Calculations on K2MgCrF6 (#123) with r2SCAN+U yield a volumetric mass density of 3.28 g/cm^3 and an E_compound − E_competing phases of 34 meV per atom. Calculations on Cs3FeCl4F2 (P4/mmm) with r2SCAN+U+rVV10 yield a volumetric mass density of 3.94 g/cm^3. With DFT-r2SCAN, we obtain for MnIr3Pt2Cu2 (#123) a volumetric mass density of 17.29 g/cm^3, an E_coh per atom of 5.66 eV/atom and a D(EF) of 0.605 per eV per atom. With r2SCAN+rVV10, we obtain for CaHBr (P4/nmm) a volumetric mass density of 3.47 g/cm^3, an E_compound − E_competing phases of -42 meV per atom and an E_coh per atom of 3.56 eV/atom. As measured, it has a density of 3.41 g/cm³ (PbFCl type). Calculations on NKN (#146) with r2SCAN+rVV10 yield a volumetric mass density of 4.56 g/cm^3, an E_compound − E_competing phases of 16 meV per atom and an E_coh per atom of 6.06 eV/atom. When Na0.5K0.5NbO3 (alloy, Amm2) is measured, the density is 4.46 g/cm³ (ceramic, hot pressed, 98.9% dense). Calculations on CsCuF3 (#60) with DFT-r2SCAN yield a volumetric mass density of 4.61 g/cm^3, an E_compound − E_competing phases of 17 meV per atom and an E_coh per atom of 3.78 eV/atom. Calculations on TiTaTe4 (#164) with r2SCAN+rVV10 yield a volumetric mass density of 7.49 g/cm^3, an E_compound − E_competing phases of 19 meV per atom, an E_coh per atom of 4.49 eV/atom and a D(EF) of 0.60 per eV per atom. Calculations on In2Ga4O9 (P-3c1) with DFT-r2SCAN yield a volumetric mass density of 6.80 g/cm^3, an E_compound − E_competing phases of 51 meV per atom and an E_coh per atom of 4.74 eV/atom. With DFT-r2SCAN, we obtain for ilmenite CdTiO3 (R-3) a volumetric mass density of 5.85 g/cm^3, an E_compound − E_competing phases of -27 meV per atom and an E_coh per atom of 5.40 eV/atom. Experimentally, CdTiO3 (R-3) has a density of 5.8 g/cm³ (ilmenite). Calculations on Na2OsTaO6 (#14) with DFT-r2SCAN yield a volumetric mass density of 7.55 g/cm^3 and an E_coh per atom of 5.70 eV/atom. With DFT-r2SCAN, we obtain for CaCo2B2 (#66) a volumetric mass density of 4.93 g/cm^3, an E_compound − E_competing phases of 34 meV per atom, an E_coh per atom of 5.10 eV/atom and a D(EF) of 0.14 per eV per atom. Calculations on ditin trioxide (#12) with DFT-PBE yield a volumetric mass density of 4.73 g/cm^3, an E_compound − E_competing phases of 18 meV per atom and an E_coh per atom of 4.60 eV/atom.